DFT results

Crystal & Symmetry & Method & Mean spin polarisation of the phonon-limited current [%] & max. current spin polarization P_max over all directions (e–ph scattering only) [%] & Magnitude of the mean phonon-limited current spin polarization [%] & Electrical resistivity due to phonon scattering at 300 K along the least resistive direction [μΩ cm] \\
\hline
Fe5IrSi2 (iron iridium silicide) & P-4m2 & PBEsol & 86 & 87 & 86 & 14.77 \\
Fe-Ga compound Fe6Ga & R-3m & PBEsol & 55 & 58 & 55 & 25.78 \\